First-principles data

| crystal | space group | method | result |
|---|---|---|---|
| IrPtMgO6 | P-31c | r2SCAN | formation energy relative to the convex hull 75 meV atom⁻¹; E_coh 4.65 eV atom⁻¹; D_calc 8.43 g/cm3; E_form (SOC) -1.170 eV atom⁻¹ |
| CaMnTiP3O12 | Cc | r2SCAN+U | formation energy relative to the convex hull 15 meV atom⁻¹; D_calc 3.09 g/cm3 |